La₃YNi₂TiSnO₁₂ (P2₁/m, no. 11) by a learned potential, harmonic, at constant volume, without any electrons' part, on a structure that the potential relaxed and DFT didn't -> harmonic heat capacity at 298 K by a learned potential 398 J/(mol K)
CsK₂CeI₈ (P2/m, no. 10) by r2SCAN+rVV10 -> energy above hull (E_hull) 38 meV per atom, crystal binding energy relative to isolated atoms 2.97 eV/atom, N(EF) 0.31 per eV per atom, Sommerfeld parameter γ from the bare DOS at EF 8.8 mJ/(mol K²), density 4.45 g/cm^3, spin-orbit-corrected formation energy per atom -1.409 eV/atom
AgGa₂Al₂ (R3̄m, no. 166) by DFT (r2SCAN) -> energy above hull (E_hull) 101 meV per atom, crystal binding energy relative to isolated atoms 3.06 eV/atom, N(EF) 0.35 per eV per atom, Sommerfeld parameter γ from the bare DOS at EF 4.15 mJ/(mol K²), density 5.91 g/cm^3
CaAuSi (Imm2, no. 44) by DFT (r2SCAN) -> energy above hull (E_hull) 0.0 meV per atom, crystal binding energy relative to isolated atoms 4.14 eV/atom, N(EF) 0.29 per eV per atom, Sommerfeld parameter γ from the bare DOS at EF 2.04 mJ/(mol K²), density 7.33 g/cm^3, spin-orbit-corrected formation energy per atom -0.766 eV/atom
Ca₃Ir₂Ge₃ (Cmcm, no. 63) by DFT (r2SCAN) -> energy above hull (E_hull) 25 meV per atom, crystal binding energy relative to isolated atoms 4.75 eV/atom, N(EF) 0.52 per eV per atom, Sommerfeld parameter γ from the bare DOS at EF 9.76 mJ/(mol K²), density 7.14 g/cm^3, spin-orbit-corrected formation energy per atom -0.723 eV/atom
Ru₃Ir₄ (I4/mmm, no. 139), in the unit cell of Ni₃Ir₄ by PBEsol+DMFT -> electronic specific-heat coefficient γ 16.492 mJ/(mol K²)
Ta₅Sb₄ (I4/m, no. 87) by DFT (r2SCAN) -> lattice vibrational entropy at 50 K 36.0 J/(mol K), lattice vibrational entropy at 100 K 118.8 J/(mol K), lattice vibrational entropy at 200 K 247.5 J/(mol K), lattice vibrational entropy at 298 K 332.1 J/(mol K), lattice vibrational entropy at 600 K 485.1 J/(mol K), lattice vibrational entropy at 1000 K 599.4 J/(mol K)
LaZrPd₆ (P4/mmm, no. 123) by DFT (r2SCAN) -> energy above hull (E_hull) 5 meV per atom, crystal binding energy relative to isolated atoms 5.11 eV/atom, N(EF) 0.20 per eV per atom, Sommerfeld parameter γ from the bare DOS at EF 3.68 mJ/(mol K²), density 10.47 g/cm^3
Ca₈RhSn₂ (C2/m, no. 12) by DFT (r2SCAN) -> energy above hull (E_hull) 53 meV per atom, crystal binding energy relative to isolated atoms 3.08 eV/atom, N(EF) 0.47 per eV per atom, Sommerfeld parameter γ from the bare DOS at EF 12.3 mJ/(mol K²), density 3.25 g/cm^3, spin-orbit-corrected formation energy per atom -0.479 eV/atom
MgFeNi₂C (P4/mmm, no. 123), -1% uniaxial strain parallel to [100] by PBEsol+DMFT -> electronic specific-heat coefficient γ 7.140 mJ/(mol K²)
Ni₅(SeO₃)₄Br₂ (P1̄, no. 2) by r2SCAN+U -> lattice vibrational entropy at 50 K 48 J/(mol K), lattice vibrational entropy at 100 K 154 J/(mol K), lattice vibrational entropy at 200 K 361 J/(mol K), lattice vibrational entropy at 298 K 524 J/(mol K), lattice vibrational entropy at 600 K 869 J/(mol K), lattice vibrational entropy at 1000 K 1150 J/(mol K)
Ni₄AgSb (C2/m, no. 12) by PBEsol+DMFT -> electronic specific-heat coefficient γ 19.272 mJ/(mol K²)
Zr₃₅Ti₃₆IrAl₃₆ (R3̄m, no. 166), element: Ir by r2SCAN, harmonic -> phonon zero-point energy computed with the r2SCAN functional 38.4 meV per atom, vibrational entropy S_vib at 298 K (r2SCAN) 3089 J/(mol K), Ir phonon band center from r2SCAN 50 cm^-1, mean force constant of Ir (r2SCAN) 41 N/m, r2SCAN rms vibrational amplitude of Ir per Cartesian direction at 0 K 0.0474 Å, r2SCAN rms vibrational amplitude of Ir per Cartesian direction at 298 K 0.167 Å
MgPt₆Sb (P4/mmm, no. 123) by DFT (r2SCAN) -> energy above hull (E_hull) 28 meV per atom, crystal binding energy relative to isolated atoms 5.23 eV/atom, N(EF) 0.51 per eV per atom, Sommerfeld parameter γ from the bare DOS at EF 9.60 mJ/(mol K²), density 17.27 g/cm^3, spin-orbit-corrected formation energy per atom -0.409 eV/atom
Ti2TaMn3 (P4/mmm) by PBEsol+DMFT -> electronic specific-heat coefficient γ 14.496 mJ/(mol K²)
WC-type NbN by DFT (r2SCAN) -> specific heat capacity at 300 K 0.346 J/(g K), electronic contribution to the heat capacity 0.2 J/(mol K)